Calculated properties

* CdInPTe [R3m]: LDA bulk modulus 57 GPa
* SrSnO3 [P4/mbm]: r2SCAN bulk modulus 162 GPa
* La3Zn8In3 [Immm]: r2SCAN bulk modulus 68 GPa
* B2 YRh [Pm-3m, No. 221]: r2SCAN bulk modulus 117 GPa
* elpasolite cesium silver bismuth chloride: vdW-DF3-opt2 bulk modulus 30 GPa
* FeAl3Si2 [Pbcn]: r2SCAN bulk modulus 126 GPa
* CaMgCu10 [Pmmm, No. 47]: r2SCAN bulk modulus 111 GPa
* BaBiN3 [Pm-3m], on the lattice of BaBiO3: r2SCAN bulk modulus 100 GPa